First-principles data

Nb$_2$CN [R$\bar{3}$m]
functional: PBEsol
unit cell volume (hexagonal axes, Z = 3): 129.9 Å³
volume per atom: 10.83 Å³

V$_3$WTe$_2$ [C2/m]
functional: PBEsol
conventional cell volume (Z = 4): 414.7 Å³

HfCoNiIn [F$\bar{4}$3m]
functional: PBEsol
volume of the unit cell: 235.4 Å³
number of atoms in the cell: 16
volume per atom: 14.72 Å³

AlAsSiS [P3m1]
functional: PBEsol+D3(BJ)
conventional cell volume (Z = 1): 84.59 Å³

InP [R-3m]
functional: GFN1-xTB (tight binding)
unit cell volume (hexagonal axes, 12 atoms): 332.1 Å³

Ba$_8$InRh$_7$F$_{40}$ [P$\bar{1}$]
functional: r2SCAN
volume of the unit cell (Z = 1): 805.3 Å³

Mn$_6$Te$_5$S [R32]
functional: MS1
remark: not the ground state; doubtful: it relaxed to a cell whose proportions differ from the given one's by over 8%
cell volume (hexagonal axes, Z = 3): 849.2 Å³
volume per atom: 23.59 Å³

GeSiSe$_3$ [C2/m]
functional: r2SCAN+rVV10
volume of the unit cell (Z = 4): 504.4 Å³
volume per atom: 25.22 Å³

Mg$_2$HfZn$_6$ [P6/mmm]
functional: LDA
unit cell volume (9 atoms): 140.1 Å³

AlPbO$_3$ [P$\bar{3}$1m]
functional: r2SCAN
unit-cell volume: 149.3 Å³
number of formula units Z: 2

ScBr2I [C2/m]
functional: LDA
cell volume V (16 atoms): 494.5 Å³

ZrTiO$_4$ [Cmmm]
functional: MACE-MPA-0 (machine-learned potential)
unit-cell volume: 143.8 Å³
number of atoms in the cell: 12